formula	symmetry	method	result
Sc5Ti3N8	R-3m	r²SCAN	ΔR between polarizations at 633 nm 7 points; redness minus yellowness (a* − b*) -4.6
Cu5K3Se5	Cmcm	r²SCAN+rVV10	ΔR between polarizations at 633 nm 3 points
LaPt2O4	I41/a	r²SCAN	ΔR between polarizations at 633 nm 10 points; average interband ε_2 from 800 to 2500 nm 6.2; mean absorption cross section per unit volume of a small sphere in water at wavelengths from 700 to 1350 nm 23.2 μm² per μm³; mean absorption cross section per unit volume of a small sphere in water at wavelengths from 400 to 700 nm 4.8 μm² per μm³